Computed values

With HSE06 with independent particles, we obtain for double perovskite Cs₂NaMoCl₆ a Abbe number on HSE06's bands of 35.0, an electronic permittivity by independent particles on HSE06's bands of 2.99 and an absorption coefficient at 193 nm on HSE06's bands of 42.69 per μm.